r2SCAN meta-GGA gives La3PdSi3 in C2/m a ΔE_hull of 9 meV/atom, a cohesive energy of the solid of 5.16 eV per atom, a density of states at the Fermi level of 0.31 per eV per atom, an unrenormalized Sommerfeld coefficient γ0 of 5.04 mJ/(mol K²) and a D_calc of 5.89 g/cm^3.

r2SCAN meta-GGA gives SrCaPd2 in Amm2, No. 38 a ΔE_hull of 16 meV/atom, a cohesive energy of the solid of 3.64 eV per atom, a density of states at the Fermi level of 0.29 per eV per atom, an unrenormalized Sommerfeld coefficient γ0 of 2.76 mJ/(mol K²) and a D_calc of 5.61 g/cm^3.